DFT results

Compound & Space group & System & Theory & Remark & Result \\
\hline
Ca3Ni2O7 & Cmc21 & (110) surface, ending in O (out of CaO) over Ca (out of CaO) and O, from the bulk band edges & DFT-r2SCAN & - & surface ionization energy 5.80 eV \\
monoclinic ordered Sb2Se1.5Te1.5 & Cm & 2D slab, 1-layer & DFT (LDA) & doubtful & surface ionization energy 5.34 eV \\
zirconium iodide ZrI2 & - & 2D slab & DFT-r2SCAN & - & ionization energy 4.32 eV \\
(001)-oriented orthorhombic barium palladium oxide Ba2PdO3 surface & Immm & - & DFT-r2SCAN & - & surface ionization energy 2.38 eV \\
(001)-oriented triclinic AuF12Sb2 surface & P-1 & outermost layer F, subsurface F and SbF, from the bulk band edges & DFT-HSE06 & - & surface ionization energy 10.67 eV \\
monoclinic Se6TeTi2 & C2/m & 2D slab, N = 3 layers & rVV10 & - & surface ionization energy 5.48 eV \\
(010)-oriented orthorhombic copper vanadium oxide Cu2V2O7 surface & Cmcm & - & r2SCAN+U+rVV10 & - & surface ionization energy 8.11 eV \\
(100)-oriented orthorhombic barium lanthanum sulfide BaLa2S4 surface & Pnma & outermost layer Ba, subsurface S, from the bulk band edges & DFT-HSE06 & - & surface ionization energy 4.78 eV \\
BiTiTaO6 & P-31c & (10-12) surface, ending in 2 O over 2 O and TiTa, from the bulk band edges & DFT-r2SCAN & - & surface ionization energy 6.23 eV \\
CsYP2O7 & P21/c & (010) surface, ending in O over O, O and O, from the bulk band edges & DFT-r2SCAN & - & surface ionization energy 7.39 eV \\
(10-14)-oriented rhombohedral lithium magnesium telluride Li4MgTe3 surface & R-3m & - & r2SCAN+rVV10 & - & surface ionization energy 4.80 eV \\
Li5La5Si4N12 & P-4b2 & (110) surface, ending in half a plane of La4N4 over N, from the bulk band edges & DFT-HSE06 & - & surface ionization energy 3.90 eV \\
(010)-oriented orthorhombic ordered Sn0.875Ge0.125O2 surface & Immm & outermost layer 4 O, subsurface Sn7GeO8, from the bulk band edges & DFT-HSE06 & - & surface ionization energy 8.97 eV \\
foordite (Nb2O6Sn) & - & (100) facet, outermost layer a half layer of Sn, subsurface O, from the bulk band edges & DFT-r2SCAN & - & surface ionization energy 5.25 eV \\
(100)-oriented tetragonal zinc beryllium selenide ZnBeSe2 surface & P-4m2 & outermost layer BeSe, subsurface ZnSe, from the bulk band edges & DFT-HSE06 & - & surface ionization energy 6.37 eV \\
(001)-oriented cubic magnesium sulfide MgS2 surface & Pa-3 & film thickness 15.2 Å & DFT (LDA) & - & surface ionization energy 5.72 eV \\
(010)-oriented orthorhombic N2NbOY surface & Pmc2_1 & film thickness 6.2 Å & DFT-r2SCAN & - & surface ionization energy 5.45 eV \\
ScIn(BO3)2 & R-3 & (01-12) surface, ending in half a plane of O over half a plane of B2O2, half a plane of O and ScIn, from the bulk band edges & DFT-r2SCAN & - & surface ionization energy 8.19 eV \\
(010)-oriented orthorhombic lead tin oxide PbSn3O8 surface & Immm & - & DFT-r2SCAN & - & surface ionization energy 7.67 eV \\
(0001)-oriented trigonal MoSeTe surface & P-3m1 & - & r2SCAN+rVV10 & - & surface ionization energy 5.71 eV \\
C4H4N4O2Zn & P21/c & (11-1) surface, ending in half a plane of O2H2 over N, from the bulk band edges & DFT-HSE06 & - & surface ionization energy 8.47 eV \\
(011)-oriented orthorhombic cesium dysprosium zinc selenide CsDyZnSe3 surface & Cmcm & outermost layer Zn, subsurface Se, Se, Se and Cs, from the bulk band edges & DFT-HSE06 & 4f levels left out & surface ionization energy 5.63 eV \\
(110)-oriented tetragonal ordered Ba0.5Sr0.5Te surface & P4/mmm & film thickness 6.8 Å & rev-vdW-DF2 & - & surface ionization energy 4.58 eV \\
C10H12Co2N2O10 & P21/c & (010) surface, ending in half a plane of H over half a plane of CN, half a plane of CH, half a plane of CH, H, half a plane of CN, H, C, O, O, half a plane of H and C, from the bulk band edges & DFT-HSE06 & - & surface ionization energy 6.44 eV \\
MgCdSeS & P3m1 & (11-20) surface & DFT-r2SCAN & - & surface ionization energy 6.11 eV \\
Cd3TeSe2 & Fdd2 & (001) surface, ending in half a plane of Cd over TeSe2, from the bulk band edges & r2SCAN+rVV10 & - & surface ionization energy 5.51 eV \\
(010)-oriented monoclinic HgI2Pb2S2 surface & C2/m & film thickness 11.1 Å & DFT-PBEsol & - & surface ionization energy 5.69 eV \\
(0001)-oriented trigonal strontium zinc arsenide SrZn2As2 surface & P-3m1 & outermost layer Zn, subsurface As, from the bulk band edges & DFT-r2SCAN & - & surface ionization energy 4.61 eV \\
(010)-oriented orthorhombic BaGe4Rh2S6 surface & Pbca & outermost layer a half layer of Ba, subsurface S, from the bulk band edges & DFT-HSE06 & - & surface ionization energy 2.62 eV \\
(11-1)-oriented monoclinic lutetium molybdenum oxide LuMoO4 surface & C2/c & outermost layer a half layer of O, subsurface Mo, from the bulk band edges & r2SCAN+U & - & surface ionization energy 6.99 eV \\
(102)-oriented tetragonal ordered Mg0.25Hg0.5Cd0.25Se surface & I-42m & outermost layer MgHg2CdSe4, subsurface MgHg2CdSe4, from the bulk band edges & r2SCAN+rVV10 & - & surface ionization energy 5.89 eV \\
(100)-oriented monoclinic calcium yttrium fluoride CaYF5 surface & C2/c & - & DFT-r2SCAN & - & surface ionization energy 8.80 eV \\